DFT results

Crystal & Space group & Method & Total spin moment [μB per formula unit] \\
\hline
BaCu3Au2 & P6/mmm & r2SCAN meta-GGA & 0.00 \\
Rh1 Sb1 Zr1 & F4̄3m & r²SCAN+rVV10 & 0.00 \\
AcIn3Al8Sb12 & P1 & HSEsol & 0.00 \\
Cu1 I1 K1 O5 & C2/c & r2SCAN meta-GGA & 0.00 \\